First-principles data

MACE-MPA-0 (machine-learned potential) gives ε-iron monosilicide a cell volume (8 atoms) of 85.97 Å³ and a volume per atom of 10.75 Å³.

PET-OMAD-S (machine-learned potential) predicts that HgZnSe2 [P3m1] has a conventional cell volume of 101.7 Å³ and a number of formula units Z of 1.

r2SCAN+U+rVV10 gives Mn$_2$FeO$_3$F [Ima2] a cell volume V of 330.1 Å³ and a number of formula units Z of 4.

r²SCAN gives Fe$_3$Cu$_2$ intermetallic [R-3m] (remark: not the ground state; doubtful) a volume of the conventional unit cell (hexagonal axes) of 177.9 Å³ and a number of atoms in the cell of 15.

GGA-PBEsol predicts that Mo$_6$PtRh intermetallic [Pm-3] has a unit cell volume (Z = 1) of 120.7 Å³ and a volume per atom of 15.08 Å³.

r²SCAN predicts that B-tantalum pentoxide has a conventional cell volume of 336.8 Å³ and a number of formula units Z of 4.

r²SCAN predicts that LiBC$_2$O$_4$F$_2$ [Cmcm] has a volume of the conventional unit cell of 451.6 Å³ and a number of formula units Z of 4.

GGA-PBE predicts that scandium manganese tin germanide (ScMn$_6$Sn$_4$Ge$_2$) [P6/mmm] has a unit cell volume of 210.0 Å³ and a number of formula units Z of 1.

r²SCAN predicts that CaNiAsH$_2$ [Immm] has a conventional cell volume (Z = 4) of 247.6 Å³.

r²SCAN gives YAl2InO6 [R-3] a conventional cell volume (hexagonal axes, Z = 3) of 363.4 Å³.

PW91 predicts that Ag [Fm-3m] has a unit cell volume of 71.06 Å³, a number of atoms in the cell of 4 and a volume per atom of 17.77 Å³.

r2SCAN+rVV10 gives bismuth telluroiodide (BiTeI) [P2$_1$/m] a cell volume of 233.2 Å³ and a number of formula units Z of 2.

r2SCAN+D3(BJ) gives C$_5$H$_7$I$_2$N$_5$ [Pnma] a cell volume of 1014 Å³ and a number of atoms in the cell of 76.

r²SCAN gives potassium silver thallium iodide (K$_2$AgTlI$_4$) [P2/m] a unit cell volume (8 atoms) of 323.7 Å³.

GGA-PBEsol gives RhPt$_2$Cu$_5$ intermetallic [I4/mmm] a cell volume (16 atoms) of 202.5 Å³.

PET-OMat-S (machine-learned potential) gives hafnium zirconium oxide (Hf$_3$ZrO$_8$) [Pmm2] a cell volume V of 135.9 Å³, a number of formula units Z of 1 and a volume per atom of 11.32 Å³.

r²SCAN gives Hf5ZrSi3 [Amm2] a cell volume of 342.2 Å³ and a number of atoms in the cell of 18.

r²SCAN gives h-ditungsten trinitride a cell volume (10 atoms) of 115.3 Å³.

r2SCAN+rVV10 predicts that nickel cobalt telluride (NiCoTe$_3$) [C2/m] has a volume of the conventional unit cell of 415.4 Å³ and a number of formula units Z of 4.

GGA-PBEsol gives In2AlGaO4 [C2] a unit cell volume (16 atoms) of 264.0 Å³.

r2SCAN+rVV10 predicts that GeNBr [Pca2$_1$] has a volume of the conventional unit cell (Z = 4) of 251.5 Å³.

LDA predicts that Li$_2$In$_2$Se$_3$Te [C2] has a unit-cell volume (16 atoms) of 419.5 Å³.

r²SCAN predicts that rock-salt SrTe [Fm-3m] has a cell volume (8 atoms) of 301.5 Å³.

GGA-PBEsol gives NiMo$_2$ intermetallic [P-3m1] a conventional cell volume of 41.58 Å³ and a number of atoms in the cell of 3.

r²SCAN gives La$_3$O$_4$Br [P4/mmm] a volume of the conventional unit cell of 160.7 Å³, a number of atoms in the cell of 8 and a volume per atom of 20.09 Å³.

r²SCAN predicts that Rh$_4$PdPt$_5$ intermetallic [P4/mmm] has a unit cell volume of 146.9 Å³ and a number of atoms in the cell of 10.

PBE+U gives indium copper gallium oxide (InCuGa$_2$O$_4$) [P-6m2] a unit-cell volume of 99.69 Å³ and a number of formula units Z of 1.

HSE gives lutetium indium gallium nitride (Lu$_2$In$_3$Ga$_3$N$_8$) [P3m1] a volume of the conventional unit cell of 228.0 Å³ and a number of atoms in the cell of 16.

r²SCAN gives tantalum digermanide (TaGe$_2$) [I4/mmm] a unit cell volume of 96.54 Å³, a number of formula units Z of 2 and a volume per atom of 16.09 Å³.

r2SCAN+rVV10 predicts that Mn3CoP3 [Pnma] has a unit cell volume (28 atoms) of 345.8 Å³.

PET-MAD-S 1.6 (machine-learned potential) gives hafnium titanium nitride (HfTiN$_2$) [P4/mmm] a volume of the unit cell of 42.83 Å³ and a number of atoms in the cell of 4.

LDA predicts that orthorhombic cesium lead bromide (remark: it relaxed far from the starting structure) has a cell volume V of 729.6 Å³ and a number of formula units Z of 4.